| Crystal | Space group | System | Theory | Result |
|---|---|---|---|---|
| Sr2In | No. 63 | - | DFT (r2SCAN) | resistivity times mean free path along worst axis 49.0 ×10⁻¹⁶ Ω m²; spin polarisation of current -1 % |
| Cd3ZnO4(010) | No. 31 | terminated by Cd2O2 over CdZnO | DFT (r2SCAN) | filled surface states above valence top 0.17 eV; tensile surface stress averaged over directions -1.1 N/m |
| Zr2CrCo3 | R-3m | - | DFT (r2SCAN) | volume 14 Å³ per atom |
| BiSb3S3Te3 | - | Mg substituting for Bi in a sheet, 1 in 4 | hybrid DFT (HSE06) | computed widest gap near the Fermi level 0.921 eV; computed gap between filled and empty levels 0.000 eV; largest spin moment on one atom 0.068 μB |
| YHfNO2 | I212121 | - | hybrid DFT (HSE06) | energy of formation -3.0 eV per atom |
| Sr2Ni4Sb3As | No. 115 | - | DFT (r2SCAN) | quadrupole coupling size (As) 102 MHz; highest NQR line (As) 51.0 MHz |
| CsB3O5 | No. 19 | - | DFT (r2SCAN) | gap slope with pressure 189 meV/GPa; computed gap slope with log volume -5.34 eV; computed least direct gap slope with log volume -4.43 eV; hydrostatic bulk modulus 28.2 GPa |
| RbCrVI6 | No. 149 | - | r2SCAN+U+rVV10 | site moments (Cr) 3.24 μB; site moments (V) 2.65 μB; site moments (I) -0.06 μB |
| LiTaTe2 | No. 194 | - | MS-B86bl | energy of formation -0.6 eV per atom |
| Tc3N2(0001) | No. 166 | - | DFT (r2SCAN) | surface energy 1.8 J/m² |
| Sc2ZrAlN | No. 123 | - | DFT (r2SCAN) | interband ε2 (0.5 eV) 6.5; interband ε2 (0.75 eV) 2.1; interband ε2 (1 eV) 8.5; interband ε2 (1.25 eV) 10; interband ε2 (1.5 eV) 11; interband ε2 (2 eV) 26 |
| Cd2GeP4 | Pnma | at 600 K | DFT (r2SCAN) | cubic forces at classical thermal displacements percent of harmonic 24; four phonon percent of heat carrying phonons scattering 16; tunnelling percent of conductivity 8 |
| LaPt2In3 | No. 191 | - | DFT (r2SCAN) | elastic constant (C11) 138 GPa; elastic constant (C12) 67.3 GPa; elastic constant (C13) 91.7 GPa; elastic constant (C33) 199 GPa; elastic constant (C44) 50.5 GPa |
| Ag2SnTe3 | No. 36 | - | r2SCAN+rVV10 | energy above hull 48 meV/atom; cohesive energy 3.00 eV/atom; density 6.02 g/cm³; formation energy with spin-orbit coupling -0.106 eV/atom |
| Zr3CdH | No. 221 | - | DFT (r2SCAN) | states at the Fermi level 0.40 per eV per atom |
| Ca2Ir3Al9 | No. 63 | - | DFT (r2SCAN) | mean Bader basin volume (Ca) 13.0 Å³; mean Bader basin volume (Ir) 39.9 Å³; mean Bader basin volume (Al) 10.0 Å³ |
| Cs2Mn3Se4 | Ibam | - | r2SCAN+rVV10 | mean electron mass 3.40 electron masses |
| GdV2O4 | No. 70 | - | r2SCAN+U | bulk modulus 174 GPa |
| BiMnAlO5 | Pbam | - | r2SCAN+U | quadrupole coupling size (Mn) 23.2 MHz; highest NQR line (Mn) 6.91 MHz; field gradient Vzz (Al) 2.28 ×10²¹ V/m²; field gradient's asymmetry (Al) 0.22; quadrupole coupling size (Al) 8.08 MHz; highest NQR line (Al) 2.40 MHz |
| Pd5PtAs | No. 123 | - | DFT (r2SCAN) | volume 16 Å³ per atom |
| KAg2PS4 | No. 121 | - | hybrid DFT (HSE06) | energy of formation -0.6 eV per atom |
| YPdCuGe2 | No. 119 | - | DFT (r2SCAN) | mean Bader basin volume (Y) 15.9 Å³; mean Bader basin volume (Pd) 19.4 Å³; mean Bader basin volume (Cu) 14.0 Å³; mean Bader basin volume (Ge) 19.0 Å³ |
| NbNi14Al | No. 123 | - | DFT (r2SCAN) | resistivity times mean free path along worst axis 18.6 ×10⁻¹⁶ Ω m²; spin polarisation of current 47 % |
| HfSi2 deposited on BeTe(110) | - | - | DFT (r2SCAN) | interface energy 0.830 J/m² |